Formula & Space group & Method & Result \\
\hline
Ba4 Fe6 O13 & I$\bar{4}$3m, #217 & r2SCAN+U & unit-cell volume (46 atoms) 890.1 Å³ \\
Al5 Ni3 Ru2 & Cmmm, #65 & HSE06 hybrid DFT & unit cell volume 247.1 Å³; number of formula units Z 2 \\
Al1 Au1 Cu2 & P4/mmm, #123 & r2SCAN meta-GGA & conventional cell volume 54.69 Å³; number of atoms in the cell 4 \\
N4 W1 Zr4 & I4/m, #87 & PET-OMAD-S (machine-learned potential) & conventional cell volume 223.4 Å³; number of formula units Z 2 \\
B4 Ir1 W1 & P$\bar{6}$m2, #187 & r2SCAN meta-GGA & cell volume 56.22 Å³; number of atoms in the cell 6 \\
Co7 Ir1 Ti8 & I4/mmm, #139 & MACE-MPA-0 (machine-learned potential) & unit cell volume 433.2 Å³; number of formula units Z 2 \\
ordered Ba$_{0.5}$Ca$_{0.5}$Sn & Pmmn, #59 & r2SCAN meta-GGA & unit-cell volume 280.4 Å³; number of atoms in the cell 8 \\
Nb1 O6 Pb2 Sc1 & Pmm2, #25 & MS2 & unit cell volume 138.5 Å³; number of atoms in the cell 10 \\
Ba1 Br4 Cu1 K1 & P2$_1$/m, #11 & r2SCAN+rVV10 & volume of the conventional unit cell (Z = 2) 434.3 Å³ \\
Na1 O8 Ta3 & Ibam, #72 & r2SCAN meta-GGA & volume of the unit cell (Z = 4) 529.9 Å³ \\
ordered ZnS$_{0.25}$Se$_{0.75}$ & Pmn2$_1$, #31 & DFT-LDA & cell volume V 343.1 Å³; number of atoms in the cell 16; volume per atom 21.44 Å³ \\
cubic Na$_2$S & - & DFT (PBEsol) & volume of the conventional unit cell 275.4 Å³; number of formula units Z 4; volume per atom 22.95 Å³ \\
tiemannite (HgSe) & - & r2SCAN meta-GGA & unit cell volume (Z = 4) 237.5 Å³ \\
Al1 Cu1 & Pm$\bar{3}$m, #221 & r2SCAN meta-GGA & cell volume V 25.84 Å³; number of formula units Z 1; volume per atom 12.92 Å³ \\
Hf4TiGeSi2O16 & P-4m2 & PET-OMat-S (machine-learned potential) & conventional cell volume (Z = 1) 276.8 Å³ \\
Nb1 O5 Te1 & P1, #1 & r2SCAN meta-GGA & unit cell volume (Z = 2) 175.0 Å³; volume per atom 12.50 Å³ \\